Simulation summary

Task: estimate the MACE-MPA-0+D3(BJ) (machine-learned potential) result for a 2D sheet of SO6I2 (space group C2/c) (2-layer).
Answer: cleavage energy 0.41 J/m2

Q: What does PBE+D3(BJ) give for a sheet of 2H-SnS2 (space group P-3m1) (1 layer)?
A: The cleavage energy is 0.32 J/m2.

Task: estimate the LDA result for a 2D sheet of C (space group Fmmm) (1L).
Answer: cleavage energy 0.14 J/m2

Q: What does PBE+D3(BJ) give for a 2D sheet of 1T-Nb2CS2 (3-layer)?
A: The cleavage energy is 0.59 J/m2.

Task: estimate the PBE+D3(BJ) result for a sheet of HfSn3Se8 (space group P2/m) (1 layer).
Answer: cleavage energy 0.37 J/m2

Task: estimate the PBE+D3(BJ) result for a 2D sheet of SnZrS4 (space group P2/m) (4-layer).
Answer: cleavage energy 0.37 J/m2

Q: What does SevenNet-0+D3(BJ) (machine-learned potential) give for a sheet of SrFI (space group P4/nmm) (2 layers)?
A: The cleavage energy is 0.27 J/m2.

Task: estimate the PBE+D3(BJ) result for a sheet of NbSe2 (space group P63/mmc) (1 layer).
Answer: cleavage energy 0.64 J/m2

Q: What does PBE+D3(BJ) give for a sheet of InTe (space group P63/mmc) (1 layer)?
A: The cleavage energy is 0.30 J/m2.

Q: What does PBE+D3(BJ) give for a 2D sheet of WSTe (space group P-3m1) (2-layer)?
A: The cleavage energy is 0.71 J/m2.

Task: estimate the r²SCAN+D3(BJ) result for a 2D sheet of 1T-TiSe2 (space group P-3m1) (2-layer).
Answer: cleavage energy 0.43 J/m2

Task: estimate the r²SCAN+D3(BJ) result for a 2D sheet of CdCl2 (space group R-3m) (5-layer).
Answer: cleavage energy 0.21 J/m2

Q: What does PBE+D3(BJ) give for a sheet of CrSiTe3 (space group R-3) (2 layers)?
A: The cleavage energy is 0.45 J/m2.

Q: What does MACE-MPA-0+D3(BJ) (machine-learned potential) give for a 2D sheet of ScSbSe2Te (space group R3m) (1L)?
A: The cleavage energy is 0.51 J/m2.

Q: What does CHGNet 0.3.0+D3(BJ) (machine-learned potential) give for a 2D sheet of BiSbTe3 (space group P2_1/m) (1L)?
A: The cleavage energy is 0.37 J/m2.

Q: What does PET-OMat-S+D3(BJ) (machine-learned potential) give for a 2D sheet of HfSSe (space group Cm) (2-layer)?
A: The cleavage energy is 0.42 J/m2.

Q: What does PBE+D3(BJ) give for a sheet of NbMoS4 (space group Cm) (2 layers)?
A: The cleavage energy is 0.62 J/m2.

Task: estimate the r²SCAN+D3(BJ) result for a sheet of WMoSe4 (space group C2/m) (1 layer).
Answer: cleavage energy 0.45 J/m2

Task: estimate the PBE+D3(BJ) result for a sheet of InGaSSe (space group P-3m1) (3 layers).
Answer: cleavage energy 0.30 J/m2

Task: estimate the PBE+D3(BJ) result for a 2D sheet of ZnCl2 (space group R-3m) (1L).
Answer: cleavage energy 0.21 J/m2

Task: estimate the r²SCAN+D3(BJ) result for a sheet of Sb4S3Se3 (space group P2/m) (1 layer).
Answer: cleavage energy 0.29 J/m2

Task: estimate the PET-OMat-S+D3(BJ) (machine-learned potential) result for a 2D sheet of PtS2 (space group P-3m1) (4-layer).
Answer: cleavage energy 0.64 J/m2

Q: What does PBE+D3(BJ) give for a 2D sheet of ZrHf2Se6 (space group P-31m) (4-layer)?
A: The cleavage energy is 0.46 J/m2.

Q: What does PBE+D3(BJ) give for a 2D sheet of 2H-TaS2 (1L)?
A: The cleavage energy is 0.56 J/m2.

Q: What does PET-OMat-S+D3(BJ) (machine-learned potential) give for a 2D sheet of WS2 (space group P6_3/mmc) (2-layer)?
A: The cleavage energy is 0.55 J/m2.

Task: estimate the LDA result for a 2D sheet of FeI2 (space group P-3m1) (1L).
Answer: cleavage energy 0.22 J/m2

Q: What does PBE+D3(BJ) give for a 2D sheet of ZrHfSe2Te2 (space group Pm) (1L)?
A: The cleavage energy is 0.47 J/m2.

Task: estimate the r²SCAN+D3(BJ) result for a 2D sheet of MoSSe (space group P3m1) (5-layer).
Answer: cleavage energy 0.49 J/m2

Q: What does PET-OMat-S+D3(BJ) (machine-learned potential) give for a 2D sheet of BiSbSe3 (space group R3m) (2-layer)?
A: The cleavage energy is 0.37 J/m2.

Task: estimate the PBE+D3(BJ) result for a 2D sheet of 1T-PtSe2 (space group P-3m1) (2-layer).
Answer: cleavage energy 0.70 J/m2

Task: estimate the r²SCAN+D3(BJ) result for a 2D sheet of PtHfS2Se2 (space group Pm) (1L).
Answer: cleavage energy 0.38 J/m2

Task: estimate the r²SCAN+rVV10 result for a 2D sheet of alpha-HfNBr (2-layer).
Answer: cleavage energy 0.24 J/m2